DFT results

Q: What does DFT-PBEsol give for Ba₃As₂O₈ [R-3m]?
A: The calculated band-gap energy is 4.16 eV.

Q: What does DFT-r2SCAN give for Zr₆CoS₂ [Pnnm]?
A: The ρλ along the worst axis is 66.1 ×10⁻¹⁶ Ω m².

Task: estimate the rMS-RPBEl result for ScTiAu2 [Pmma].
Answer: DOS near E_F (about ±0.2 eV) 0.742 states/eV per atom, spin polarisation near the Fermi level 21.20 % and largest local spin magnetic moment μ_spin 0.512 Bohr magnetons

Task: estimate the DFT-r2SCAN result for LaPd6Sb4 [P-6m2].
Answer: first-neighbor distance r(Pd–Sb) 2.63 Å and first-neighbor distance r(La–Sb) 3.31 Å

Q: What does DFT-r2SCAN give for SrUO2(SeO3)2 [P-1]?
A: The ion-clamped dielectric constant (r²SCAN) is 3.37.

Q: What does DFT-r2SCAN give for ScZr₂Zn₅ [I4/mmm]?
A: The reflectance dip wavelength is 630 nm and the reflectivity at the dip wavelength is 47 %.

Task: estimate the DFT-r2SCAN result for MgZr₂Ir₅B₂ [P4/mbm].
Answer: ε_2^inter(0.5 eV) 20, ε_2^inter(0.75 eV) 24, ε_2^inter(1 eV) 18, ε_2^inter(1.25 eV) 16, ε_2^inter(1.5 eV) 20 and ε_2^inter(2 eV) 25

Q: What does DFT-r2SCAN give for ErAu₃ [Pmmn]?
A: The free-carrier plasma frequency is 4.85 eV, the rms Fermi velocity ⟨v_F²⟩^(1/2) is 7.39 ×10⁵ m/s, the product of electrical resistivity ρ and carrier mean free path λ is 16.7 ×10⁻¹⁶ Ω m², the minimum plasma frequency is 4.44 eV, the maximum plasma frequency is 5.06 eV and the best-axis ρλ is 15.0 ×10⁻¹⁶ Ω m².

Task: estimate the r2SCAN+rVV10 result for Cs₄TlCa₃Br₁₂ [Im-3m].
Answer: E above hull 40 meV/atom, cohesive energy of the solid 3.47 eV atom⁻¹, ρ_calc 4.09 g/cm^3 and heat of formation with spin-orbit effects included -1.969 eV atom⁻¹

Q: What does r2SCAN+rVV10 with HSE06 band edges give for a Cu₁₅Si₄(100) [I-43d] contact to Ba₂SnO₄(001) [I4/mmm] (remark: this method failed a lab check: a barrier's change between two metals on one substrate)?
A: The n-type Schottky barrier height is 0.78 eV and the p-type Schottky barrier height is 3.64 eV.

Q: What does r2SCAN with spin–orbit coupling give for TaO(AsO4) [Pnma]?
A: The valence-band spin splitting Δ_v is 0.00 meV, the VB spin-splitting coefficient α is 0.00 eV Å, the conduction-band spin splitting is 0.00 meV and the coefficient α of the linear-in-k spin splitting in the conduction band is 0.00 eV Å.

Task: estimate the r2SCAN with spin–orbit coupling result for electrons in Ca5Si2N6 [C2/m].
Answer: thermoelectric power at 900 K and a carrier density of 1e+18 cm⁻³ -690 μV K⁻¹, thermoelectric power at 900 K and a carrier density of 1e+19 cm⁻³ -492 μV K⁻¹, thermoelectric power at 900 K and a carrier density of 1e+20 cm⁻³ -296 μV K⁻¹ and thermoelectric power at 900 K and a carrier density of 1e+21 cm⁻³ -114 μV K⁻¹

Task: estimate the DFT-HSE06 result for a randomly mixed alloy of BAs₀.₈₉₂P₀.₁₀₈ [F-43m].
Answer: calculated band-gap energy 1.84 eV

Q: What does PBEsol+DMFT give for Rh₃NiGa₂ [P-3m1]?
A: The largest screened d-shell local moment in the paramagnetic phase is 0.570 Bohr magnetons, the maximum instantaneous local moment of a d shell is 1.190 Bohr magnetons and the mass enhancement factor is 1.819.

Q: What does DFT-r2SCAN give for HoNiGe₃ [Cmmm]?
A: The ħω_ph at 50% of cumulative ρ(77 K) is 12 meV.

Task: estimate the DFT-r2SCAN result for the (001) facet of double perovskite La₂NiRuO₆ (La₂O₂-terminated, with 2 O beneath, from the bulk band edges).
Answer: CBM depth below vacuum 2.08 eV

Task: estimate the DFT-r2SCAN result for Ca₄Ga₃Ge [Pmm2].
Answer: shear modulus of elasticity 29.8 GPa and Young's modulus 73 GPa

Task: estimate the r2SCAN with HSE06 band edges result for a Sr_Hf center in m-hafnium oxide (remark: further charges may be stable).
Answer: zero-phonon line (ZPL) for electron capture at q = -1 4.29 eV, E_rel (e⁻ capture at q = -1) 1.33 eV, avg. phonon energy (e⁻ capture at q = -1) 64 meV, Huang–Rhys factor (lower bound) for electron capture in the -1 charge state 20.7, classical barrier for nonradiative electron capture in the -1 charge state 1.64 eV and luminescence peak if a centre of charge -1 captures an electron radiatively 2.96 eV

Q: What does r2SCAN with spin–orbit coupling give for hole carriers in MgAl₂Te₃Se [P1]?
A: The maximum power factor divided by relaxation time at 300 K is 14 ×10¹⁰ W/(m K² s), the maximum power factor divided by relaxation time at 600 K is 29 ×10¹⁰ W/(m K² s) and the maximum power factor divided by relaxation time at 900 K is 36 ×10¹⁰ W/(m K² s).

Q: What does r2SCAN+rVV10 give for the Au(111)–V-terminated SrVO₃(001) (cubic perovskite type) interface?
A: The W_sep is 0.95 J/m2, the metal–substrate work of adhesion W_a (not exceeding 2σ_metal) is 0.95 J/m2, the θ_c is 103 ° and the metal–substrate distance is 2.68 Å.

Task: estimate the DFT-r2SCAN result for SrSbF5 [Pbcm].
Answer: Sb 5s orbital occupancy per atom 1.6, DOS-weighted average of E − E_VBM over occupied Sb 5s states -4.99 eV, Sb 5p orbital occupancy per atom 1.2, DOS-weighted average of E − E_VBM over occupied Sb 5p states -3.66 eV, F 2p orbital occupancy per atom 5.7 and DOS-weighted average of E − E_VBM over occupied F 2p states -3.24 eV

Task: estimate the DFT-PBEsol result for Zr₆FeBi₂ [P-62m].
Answer: shear modulus of elasticity 59 GPa and Young's modulus 151 GPa

Q: What does r2SCAN+rVV10 with HSE06 band edges give for the Rb₂PtS₂(011) [Immm]/Te(10-10) [P3₁21] interface?
A: The valence band offset E_v(film) − E_v(substrate) is -0.16 eV and the conduction band offset E_c(film) − E_c(substrate) is 1.84 eV.

Task: estimate the DFT-r2SCAN result for diiron arsenide (Fe₂As) [P4/nmm].
Answer: real permittivity ε′ at 633 nm -1.5 and ε″(633 nm) 17

Task: estimate the r2SCAN+rVV10 result for the Pb(111) [Fm-3m]/Cu₂O(111) [Pn-3m] interface (remark: this method failed a lab check: work of separation).
Answer: W_sep 1.21 J/m2

Q: What does DFT-r2SCAN give for a Nᵢ[0] center in Li₂IrSi₃ [P6₃/mmc] (36-atom host supercell, chemical potentials taken from the elemental phases)?
A: The formation energy is 0.34 eV.

Q: What does DFT-r2SCAN give for MgCdSeS [Pc]?
A: The mean atomic volume is 24.9 Å3/atom.

Task: estimate the DFT-PBEsol result for stannite Cu₂HgGeS₄ (uniaxial strain ε = -1.5% along [110]).
Answer: lowest zone-center optical phonon frequency (negative if imaginary) 43.78 1/cm

Q: What does DFT-r2SCAN give for BaMgInGa₂ [I-4m2]?
A: The mean atomic volume is 25.4 Å3/atom.

Q: What does DFT-r2SCAN give for Mn2MoSe4 [P1]?
A: The Mn 3d contribution to N(E_F) in states per eV per Mn atom is 0.30, the Mo 4d contribution to N(E_F) in states per eV per Mo atom is 0.48 and the Se 4p contribution to N(E_F) in states per eV per Se atom is 0.13.

Q: What does r2SCAN+rVV10 give for C₂₈H₁₈Br₄CuF₂N₂O₂ [C2]?
A: The V_zz(F) is 27.4 ×10²¹ V/m² and the electric field gradient asymmetry η at the fluorine nucleus is 0.16.

Q: What does r2SCAN+U give for TbCrO4 [I4122]?
A: The F_vib including zero-point energy at 50 K is 69 meV/atom, the F_vib including zero-point energy at 100 K is 67 meV/atom, the F_vib including zero-point energy at 200 K is 57 meV/atom, the F_vib including zero-point energy at 298 K is 40 meV/atom, the F_vib including zero-point energy at 600 K is -50 meV/atom and the F_vib including zero-point energy at 1000 K is -223 meV/atom.